First-principles data

Compound	Symmetry	Case	Theory	Remark	Result
α-aluminum oxide	-	fluorine–germanium defect pair (F_O–Ge_Al)	r²SCAN	-	relative energy of the most stable configuration found at 3.22 Å separation (q = +2, closest pair set to zero) -0.23 eV; relative energy of the most stable configuration found at 3.43 Å separation (q = +2, closest pair set to zero) -0.25 eV; relative energy of the most stable configuration found at 3.56 Å separation (q = +2, closest pair set to zero) -0.27 eV; relative energy of the most stable configuration found at 3.86 Å separation (q = +2, closest pair set to zero) -0.23 eV; relative energy of the most stable configuration found at 4.16 Å separation (q = +2, closest pair set to zero) -0.21 eV; relative energy of the most stable configuration found at 4.33 Å separation (q = +2, closest pair set to zero) -0.28 eV
Ca3NpHf2N6	C2/m	-	r²SCAN	-	atomic volume 13.7 Å3/atom
HfTiMoZn	P4mm	-	r²SCAN	-	Ti NQCC (absolute value) 8.13 MHz; max. NQR freq. (Ti) 1.74 MHz; Vzz at the Mo nucleus 9.42 ×10²¹ V/m²; EFG asymmetry parameter η at the Mo site 0.00; Mo NQCC (absolute value) 5.01 MHz; max. NQR freq. (Mo) 1.50 MHz
silicon triboride	Imma	hydrogen interstitial (H_i), in the growth environment that most promotes this defect	r2SCAN with HSE06 band edges	further charges may be stable	defect formation energy ΔHD,q (q = +1, EF = EV) 0.32 eV; defect formation energy ΔHD,q (q = 0, EF = EV) 2.00 eV; defect formation energy ΔHD,q (q = -1, EF = EV) 3.66 eV
C5H4O4	Cmcm	-	r2SCAN+rVV10	-	hydrostatic pressure coefficient of the energy gap -63.4 meV/GPa; calculated slope of Eg versus the natural logarithm of volume 0.85 eV; calculated dE_g^dir/d ln V 0.85 eV; incompressibility K 13.4 GPa
anosovite-type tantalum(V) nitride(001) slab	-	top layer half a plane of TaN, then N	r²SCAN	-	surface energy per unit area 1.56 J m⁻²
KO(110)/Ge(110)	-	-	r2SCAN+rVV10 with HSE06 band edges	-	valence band step from the substrate to the film -2.38 eV; conduction band step from the substrate to the film 1.18 eV
CrTaN2	P63/mmc	-	PBEsol	-	formation enthalpy -0.94 eV atom⁻¹